When ZrW3CrN5 (space group R3m) is calculated with TM (remark: another spin order may be lower), the magnetic moment per formula unit is 2.82 μB. We ran DFT (r2SCAN) on ScMnCo (space group Imma) (remark: not the ground state) and found that its net moment is 2.47 μB/formula unit. We ran DFT (r2SCAN) on Fe2VSi (space group #225) and found that its magnetic moment is 0.00 μB/formula unit. We ran r2SCAN+rVV10 on NaSnC8 (space group P-3m1) and found that its magnetic moment is 0.00 μB/formula unit. When Ti2PdAg (space group #225) is calculated with PBEsol+SOC (remark: another spin order may be lower), the total spin moment per formula unit is 1.07 μB. We ran DFT (r2SCAN) on L10 TiGa and found that its magnetic moment is 0.00 μB/formula unit. We ran DFT (r2SCAN) on Ca2Hg3In3 (space group #229) and found that its magnetic moment is 0.00 μB/formula unit. When tetragonal barium molybdate(VI) is calculated with r2SCANh, the total magnetic moment is 0.00 μB per formula unit. We ran r2SCAN+rVV10 on KCu3As2 (space group C2/m) and found that its total magnetic moment is 0.00 μB per formula unit. We ran DFT (LDA) on VPtS2Se2 (space group P2/m) (remark: another spin order may be lower) and found that its magnetic moment is 1.12 μB per formula unit. We ran r2SCAN+U+rVV10 on Cr4O5F2 (space group #1) and found that its total spin moment is 0.00 μB per formula unit. When Pd2HfTe2 (space group #122) is calculated with r2SCAN+rVV10, the net magnetic moment is 0.00 μB per formula unit. We ran DFT-PBEsol on La10Al2N5 (space group #123) and found that its magnetic moment is 0.00 μB/formula unit. We ran r2SCAN+U+rVV10 on Cs2PbCrBr6 (space group I4/mmm) and found that its net magnetic moment per f.u. is 0.00 μ_B. When Cs2IBr5 (space group #11) is calculated with r2SCAN+rVV10, the net magnetic moment is 0.00 μB/formula unit. We ran mTASK on KRbU2O6 (space group #225) (remark: other calculations of this phase find no net moment) and found that its net moment per formula unit is 2.0 μB. We ran DFT (r2SCAN) on ThCl2F2 (space group I41/amd) and found that its magnetic moment is 0.00 μB per formula unit. When WSi3 (space group #57) is calculated with DFT (r2SCAN), the net moment is 0.00 μB/formula unit. When SmMn2Ga2 (space group #139) is calculated with PBEsol+SOC (remark: not the ground state), the magnetic moment per formula unit is 10.56 μB. When sodium hafnate (Na2HfO3) (space group #12) is calculated with DFT (r2SCAN), the magnetic moment is 0.00 μB per formula unit. When PBrCl3 (space group #4) is calculated with r2SCAN+D4, the net magnetic moment is 0.00 μB per formula unit. When HfNbTi2O8 (space group Cmm2) is calculated with hybrid DFT (HSE06) (remark: another spin order may be lower), the net magnetic moment is 1.00 μB/formula unit. When HfVSe4 (space group #65) is calculated with WC (remark: another spin order may be lower), the total magnetic moment per formula unit is 1.08 μB. We ran r2SCAN+rVV10 on Ti2Sn2WMoO14 (space group #2) and found that its magnetic moment per formula unit is 0.00 μB.